| compound | space group | system | functional | remark | result | measured |
|---|---|---|---|---|---|---|
| tetragonal Ta-Mo compound TaMo₈ | I4/mmm, tetragonal | (110)-oriented surface, film thickness 13.3 Å | r2SCAN+SOC | doubtful: it includes the strain energy of another functional's geometry | surface formation energy 3.1 J m-2 | - |
| monoclinic AcNpO₄ (actinium neptunium oxide) | C2/c, monoclinic | - | r²SCAN | - | minimum neptunium–oxygen bond distance d_min 2.04 angstrom; minimum actinium–oxygen bond distance d_min 2.55 angstrom | - |
| Ca2Au2ZnIn3 | Cm | - | r²SCAN | - | width of the hyperbolic frequency range 0.00 eV; ⟨ε2^inter⟩ (800–2500 nm) 32 | - |
| Nb4ZnGeC2 | P-6m2 | - | r²SCAN | - | occupation n_4p per Ge atom 2.8; centre of gravity of the occupied Ge 4p states with respect to the Fermi energy -3.29 eV; occupation n_2p per C atom 3.2; centre of gravity of the occupied C 2p states with respect to the Fermi energy -4.59 eV | - |
| tetragonal MoPdNi₂Ge₂ (molybdenum palladium nickel germanide) | P4mm, tetragonal | - | MACE-MPA-0 (machine-learned potential) | - | ΔEf -0.3 eV per atom | - |
| zinc-blende indium monoarsenide | - | - | r2SCAN+rVV10 | - | average phonon frequency 147 cm⁻¹; first-moment Debye temperature 282 K; widest phononic band gap 14 cm⁻¹; energy of zero-point lattice vibrations 27.3 meV atom⁻¹; constant-volume specific heat capacity at 298 K 0.250 J g⁻¹ K⁻¹ | Debye temperature = 249 K (sphalerite) |
| tetragonal Hf₂TaCN₂ | I4mm, tetragonal | - | GGA-PBEsol | - | N(E) within ~0.2 eV of EF 0.264 states/eV per atom; Drude plasma energy ħω_p averaged over directions 6.946 eV; ωp (basal plane) 8.041 eV; Drude plasma energy ħω_p along the c axis 3.925 eV; bulk resistivity × MFP, directional mean 9.113 10⁻¹⁶ Ω m²; product of resistivity and electron mean free path in the ab plane 7.041 10⁻¹⁶ Ω m² | - |
| 2H-aluminium nitride | - | O(N)–O(N) center | r²SCAN | - | pairing energy (isolated defects minus complex) for O(N)¹⁺ + O(N)¹⁺ -> (O(N)–O(N))²⁺ -0.57 eV; pairing energy (isolated defects minus complex) for O(N)¹⁻ + O(N)¹⁺ -> (O(N)–O(N))⁰ 1.18 eV; pairing energy (isolated defects minus complex) for O(N)¹⁻ + O(N)¹⁻ -> (O(N)–O(N))²⁻ 0.60 eV | - |
| tetragonal Ta-Ru-Pt compound TaRu₂Pt | I4̄m2, tetragonal | - | r²SCAN | - | phonon contribution to the basal-plane electrical resistivity at 300 K 18.47 μΩ cm; phonon-limited electrical resistivity ρc at 300 K 20.93 μΩ cm; λ 0.392; 300 K electron mean free path 7.068 nm | - |
| wurtz-kesterite Li₂ZnSnS₄ | - | - | strained cells' stresses (r2SCAN+rVV10) | - | longitudinal (P-wave) modulus fed into AMSET 70 GPa | - |
| monoclinic Sr₂V(PO₄)₃ | C2/c, monoclinic | - | r2SCAN shifted to the HSE06 gap | - | refractive index at 589 nm nearly parallel to a* 2.27; refractive index nb at 589 nm 2.38; n(589 nm) at 6° from c 2.48 | - |
| scheelite holmium chromate(V) | - | - | r2SCAN+U shifted to the HSE06 gap | - | zero-frequency electronic refractive index 2.22; ion-clamped dielectric constant 4.91; index of refraction at 589 nm 2.33; zero-frequency electronic birefringence Δn(0) 0.110; birefringence Δn at 589 nm 0.132; direct absorption onset at α = 1 μm⁻¹ 2.63 eV | - |
| wurtzite-kesterite CZSiS | - | interstitial Cu (Cuᵢ) diffusion, ion charge: 1, path: the easiest | r2SCAN on a learned potential's paths | - | migration barrier Em 0.19 eV | - |
| cubic Sc₂GeSe₄ | Fd3̄m, cubic | conduction-band electrons | HSE06 with spin–orbit coupling | - | thermopower S with 1e+18 carriers/cm³ at 600 K -724 uV/K; thermopower S with 1e+19 carriers/cm³ at 600 K -526 uV/K; thermopower S with 1e+20 carriers/cm³ at 600 K -329 uV/K; thermopower S with 1e+21 carriers/cm³ at 600 K -145 uV/K | - |
| CuZn2InSe4 | I-42m | - | Boltzmann equation in r2SCAN | - | off-diagonal fraction κOD/κL at 300 K (BTE, r2SCAN) 1.75 %; r2SCAN Boltzmann-transport lattice thermal conductivity anisotropy (highest/lowest direction) at 300 K 1.00; lattice thermal conductivity along the least conductive direction at 300 K (BTE, r2SCAN) 8.23 W/(m·K); mean relative phonon linewidth at 300 K (BTE, r2SCAN) 1.82 %; average κL at 300 K (BTE, r2SCAN) 8.24 W/(m·K) | - |
| orthorhombic (NH₄)₂BeF₄ | Pnma, orthorhombic | - | r2SCAN+rVV10 | - | mean net atomic charge of N from Bader analysis -1.18 e; mean net atomic charge of H from Bader analysis 0.51 e; mean net atomic charge of Be from Bader analysis 1.78 e; mean net atomic charge of F from Bader analysis -0.88 e | - |
| tetragonal La₂IrAgC (lanthanum iridium silver carbide) | P4/mmm, tetragonal | - | r²SCAN | - | La 5d partial density of states at the Fermi level per eV per La atom 0.46; La 4f partial density of states at the Fermi level per eV per La atom 0.061; Ir 5d partial density of states at the Fermi level per eV per Ir atom 0.23; Ag 4d partial density of states at the Fermi level per eV per Ag atom 0.033; C 2p partial density of states at the Fermi level per eV per C atom 0.071 | - |
| monoclinic BaZnMnF₇ (barium zinc manganese fluoride) | P2₁/c, monoclinic | - | r2SCAN+U | - | average electron effective mass 9.40 mₑ | - |
| tetragonal Fe₆InGe (iron indium germanide) | P4/mmm, tetragonal | - | PBEsol+DMFT | - | long-time d-shell moment in the paramagnet (maximum over sites) 2.087 μ_B; largest instantaneous d-electron local moment 2.474 μ_B | - |
| tetragonal ordered Hf₀.₅Zr₀.₅GeO₄ | I4̄m2, tetragonal | - | r²SCAN | - | softest optical mode frequency at q = 0 (negative if unstable) 112.1 cm⁻¹; average ε∞ 4.081; long-wavelength refractive index n∞ averaged over polarisation directions 2.020; refractive index difference ne − no 0.098 | - |
| a-Si₀.₆₉La₀.₂₁Al₀.₁O₀.₇₄N₀.₇₄ | - | - | r2SCAN+rVV10 | a learned potential made the glass | harmonic phonon specific heat at 100 K 0.182 J g⁻¹ K⁻¹; harmonic phonon specific heat at 150 K 0.288 J g⁻¹ K⁻¹; harmonic phonon specific heat at 200 K 0.380 J g⁻¹ K⁻¹; harmonic phonon specific heat at 250 K 0.458 J g⁻¹ K⁻¹; harmonic phonon specific heat at 300 K 0.522 J g⁻¹ K⁻¹; harmonic phonon specific heat at 400 K 0.616 J g⁻¹ K⁻¹ | - |
| monoclinic Ga₂Ge₃N₄ | P2₁, monoclinic | - | r²SCAN | - | cell volume per atom 14 A^3/atom | - |
| cubic Na₃SbO₃ | I4̄3m, cubic | Ce(Na) center | r2SCAN with HSE06 band edges | - | FWHM at 300 K of the luminescence from hole capture by a centre of charge +1 0.41 eV | - |
| orthorhombic Sc₃IrGa₂AlGe₂ | Amm2, orthorhombic | - | GGA-PBEsol | - | softest optical mode frequency at q = 0 (negative if unstable) 116.6 cm⁻¹; λ 0.240; 300 K electron mean free path 8.693 nm | - |
| tetragonal BaRuSb (barium ruthenium antimonide) | P4/nmm, tetragonal | - | GGA-PBEsol | - | ΔEf -0.5 eV per atom | - |
| monoclinic Y₄Si₇ (yttrium silicide) | C2/m, monoclinic | - | r²SCAN | - | DOS at EF 0.44 per eV per atom | - |
| yavapaiite-type BaGe(PO4)2 | C2/m | (11-2) surface | r²SCAN | - | surface formation energy 0.7 J m-2 | - |
| hexagonal BaAgP (barium silver phosphide) | P6₃/mmc, hexagonal | - | HSE | - | computed minimum direct energy gap 1.19 eV | - |
| SrYAg2 | Amm2 | - | r²SCAN | - | interband imaginary permittivity ε″ at 3 eV 5.1; interband imaginary permittivity ε″ at 5 eV 3.8 | - |
| HgGa2Se2S2 | C2 | - | r²SCAN | - | ΔEf -0.6 eV per atom | - |
| orthorhombic Co-Rh-Ga compound Co₃RhGa₄ | Pmmm, orthorhombic | - | r²SCAN | - | occupation n_3d per Co atom 8.0; centre of gravity of the occupied Co 3d states with respect to the Fermi energy -1.82 eV; occupation n_4d per Rh atom 8.4; centre of gravity of the occupied Rh 4d states with respect to the Fermi energy -3.24 eV; occupation n_4s per Ga atom 1.0; centre of gravity of the occupied Ga 4s states with respect to the Fermi energy -7.89 eV | - |
| triclinic C₅H₆N₆S₄ | P1̄, triclinic | - | r2SCAN+rVV10 | - | effective mass of holes in a direction inclined at 12° to [101] 4.0 mₑ; hole effective mass mh* at 13° from the b* axis 7.7 mₑ; effective mass of holes in a direction inclined at 28° to [111̄] 21 mₑ | - |